Simulation summary

formula & space group & case & theory & calculated minimum direct energy gap [eV] \\
\hline
trigonal BAl$_{2}$As$_{3}$ & P3m1 & - & PBE & 0.320 \\
MoSi2-type OsAl$_{2}$ & - & (110) in-plane biaxial strain of +1%, no out-of-plane cell relaxation & HSE06@PBE & 1.972 \\